Simulation summary

## Tl2Fe2Cl7 (Cm)
r2SCAN+U+rVV10 results
bulk modulus: 9 GPa